Computed values

Q: What does r2SCAN+rVV10 shifted to the HSE06 gap give for C₄H₆O₃ [P2₁/c]?
A: The RI (long-wavelength limit) is 1.59, the electronic contribution to the dielectric constant is 2.54, the index of refraction at 589 nm is 1.61, the optical anisotropy Δn in the long-wavelength limit is 0.126, the Δn(589 nm) is 0.132 and the Abbe number (νd) is 71.

Q: What does HSE06 hybrid DFT give for Hf₂AlN [R3̄m]?
A: The electronic DOS in a window of about ±0.2 eV centered on the Fermi energy is 0.292 states/eV per atom, the average Fermi velocity is 6.283 10⁵ m/s, the shear modulus (VRH average) is 99.03 GPa, the Young's modulus E in the Hill approximation is 246.3 GPa, the elastic stiffness constant C11 is 317.0 GPa and the elastic stiffness constant C12 is 65.94 GPa.